Zr3S4Te2 in P-3m1
functional: r2SCAN+D3(BJ)
remark: doubtful
volume of the conventional unit cell: 228.0 Å³
number of atoms in the cell: 9
volume per atom: 25.34 Å³

ordered Hf1.5Ti0.5CN in P4/mmm
functional: LDA
volume of the conventional unit cell (8 atoms): 88.63 Å³

Cr3SiO8 in Pmmm
functional: GGA-PBE
volume of the conventional unit cell: 111.3 Å³
number of formula units Z: 1
volume per atom: 9.272 Å³

hcp Cr
functional: GGA-PBE
volume of the conventional unit cell: 23.77 Å³
number of atoms in the cell: 2

Mn3CoP3 in Pnma
functional: r2SCAN+rVV10
volume of the conventional unit cell: 359.8 Å³
number of atoms in the cell: 28
volume per atom: 12.85 Å³

ThRu2P2 in I4/mmm
functional: r2SCAN+rVV10
volume of the conventional unit cell: 167.1 Å³
number of formula units Z: 2
volume per atom: 16.71 Å³

TiAl5 in Cmmm
functional: GGA-PBEsol
volume of the conventional unit cell (Z = 2): 189.5 Å³

ordered K0.5Na0.5Mg0.25Zn0.75P in Fmm2
functional: LDA
volume of the conventional unit cell (48 atoms): 967.8 Å³

rock-salt ZrN in Fm-3m
functional: optPBE-vdW
volume of the conventional unit cell (Z = 4): 97.97 Å³
volume per atom: 12.25 Å³

TlGaF6 in R-3
functional: WC
volume of the conventional unit cell (hexagonal axes): 313.4 Å³
number of atoms in the cell: 24

TiMoMgC in P63mc
functional: r²SCAN
volume of the conventional unit cell (8 atoms): 117.8 Å³

BaSrAgBi in F-43m
functional: AM05
volume of the conventional unit cell (Z = 4): 544.5 Å³
volume per atom: 34.03 Å³

SbOBr in P4/nmm
functional: r²SCAN
volume of the conventional unit cell: 124.6 Å³
number of atoms in the cell: 6

ordered Mg0.25Zn0.75Te in I-42m
functional: GGA-PBEsol
volume of the conventional unit cell (16 atoms): 465.9 Å³

TiInCl6 in R-3
functional: SevenNet-l3i5 (machine-learned potential)
volume of the conventional unit cell (hexagonal axes): 600.0 Å³
number of formula units Z: 3

Ag3CuCo2Sn2 in P-4m2
functional: PET-OMat-S (machine-learned potential)
volume of the conventional unit cell (8 atoms): 129.3 Å³
volume per atom: 16.16 Å³